FeRe₂O₈ [C2/m, no. 12] by r2SCAN+U+rVV10 → volume of the unit cell (22 atoms) 317.5 Å³